Formula & Symmetry & Method & Remark & Result \\
\hline
CaO6Sn2Sr & P4/mmm, No. 123 & SevenNet-0 (machine-learned potential) & - & volume of the conventional unit cell 136.7 Å³; number of formula units Z 1 \\
SrPbSCl2 & P2/m & rVV10 & - & volume of the conventional unit cell 295.3 Å³; number of formula units Z 2; volume per atom 29.53 Å³ \\
CoNiGeSi & Pmc21 & PET-OMat-S (machine-learned potential) & - & volume of the conventional unit cell 101.5 Å³; number of formula units Z 2; volume per atom 12.69 Å³ \\
CsF3Ga & P-3m1, No. 164 & r²SCAN & - & volume of the conventional unit cell (10 atoms) 235.7 Å³ \\
NbPt4V3 & I4/mmm, No. 139 & HSEsol & - & volume of the conventional unit cell 225.7 Å³; number of atoms in the cell 16 \\
C2N2S2Sr & C2/m, No. 12 & r2SCAN+rVV10 & - & volume of the conventional unit cell 271.3 Å³; number of formula units Z 2 \\
BSe2Zr3 & Fddd, No. 70 & r²SCAN & - & volume of the conventional unit cell (Z = 16) 1799 Å³ \\
BrCl3Na4 & Pm-3m, No. 221 & DFT-LDA & - & volume of the conventional unit cell 174.2 Å³; number of formula units Z 1 \\
w-InN & - & GGA-PBEsol & - & volume of the conventional unit cell 61.60 Å³; number of atoms in the cell 4 \\
B2 YAu & Pm-3m & GGA-PBE & - & volume of the conventional unit cell 45.61 Å³; number of formula units Z 1; volume per atom 22.81 Å³ \\
cubic perovskite CaO3Zr & - & PET-OMat-S (machine-learned potential) & - & volume of the conventional unit cell 70.78 Å³; number of atoms in the cell 5 \\
CoNiPt2Si2 & R3m, No. 160 & SCAN+rVV10 & - & volume of the conventional unit cell (hexagonal axes) 237.6 Å³; number of formula units Z 3 \\
BaNiZn2 & Cmcm & r²SCAN & - & volume of the conventional unit cell (Z = 4) 344.3 Å³ \\
TiAuLi2 & P4/mmm & GGA-PBEsol & - & volume of the conventional unit cell 61.65 Å³; number of formula units Z 1 \\
CsI4In2Tl & P2/m, No. 10 & GGA-PBEsol & - & volume of the conventional unit cell (Z = 1) 349.7 Å³ \\
ordered AlSBr0.25Cl0.25I0.5 & P1, No. 1 & rev-vdW-DF2 & - & volume of the conventional unit cell 331.7 Å³; number of atoms in the cell 12 \\
AlCu2Ni & Fm-3m, No. 225 & MACE-MPA-0 (machine-learned potential) & - & volume of the conventional unit cell 193.4 Å³; number of formula units Z 4 \\
Cu2GeO4 & Fddd, No. 70 & HSE & - & volume of the conventional unit cell 613.0 Å³; number of formula units Z 8 \\
As2LiO6Ru & R3, No. 146 & GGA-PBEsol & not the ground state & volume of the conventional unit cell (hexagonal axes, Z = 3) 383.3 Å³; volume per atom 12.78 Å³ \\
HfN2W & P3m1, No. 156 & GGA-PBEsol & - & volume of the conventional unit cell 51.67 Å³; number of atoms in the cell 4; volume per atom 12.92 Å³ \\
O6ScTaYb2 & P2_1/c, No. 14 & r²SCAN & - & volume of the conventional unit cell (Z = 2) 243.4 Å³; volume per atom 12.17 Å³ \\
AgBi2Te4 & R-3m, No. 166 & r2SCAN+rVV10 & - & volume of the conventional unit cell (hexagonal axes) 653.9 Å³; number of formula units Z 3 \\
HfO6Pb2Ru & I4mm, No. 107 & GGA-PBEsol & - & volume of the conventional unit cell (20 atoms) 259.4 Å³; volume per atom 12.97 Å³ \\
Co2Ni & Pnma, No. 62 & r²SCAN & - & volume of the conventional unit cell 127.2 Å³; number of atoms in the cell 12; volume per atom 10.60 Å³ \\
In3K & I-4m2, No. 119 & r²SCAN & - & volume of the conventional unit cell (24 atoms) 824.9 Å³ \\
YScTaNbO8 & P2 & GGA-PBEsol & - & volume of the conventional unit cell (Z = 1) 143.3 Å³ \\
hcp Pt & - & vdW-DF-cx & - & volume of the conventional unit cell (2 atoms) 30.32 Å³ \\
Ge2N8SiZr3 & C2, No. 5 & GGA-PBE & - & volume of the conventional unit cell 358.1 Å³; number of atoms in the cell 28 \\
MgMoO4 & Cmcm, No. 63 & r²SCAN & - & volume of the conventional unit cell (Z = 4) 313.9 Å³; volume per atom 13.08 Å³ \\
BiFeLa3 & R3m, No. 160 & MS-B86bl & - & volume of the conventional unit cell (hexagonal axes) 436.6 Å³; number of atoms in the cell 15 \\
CoCuNaO2 & Pnma, No. 62 & PBE+U & - & volume of the conventional unit cell (Z = 4) 254.6 Å³ \\
Al3PAs2 & Immm & MACE-MPA-0 (machine-learned potential) & - & volume of the conventional unit cell (Z = 2) 211.2 Å³ \\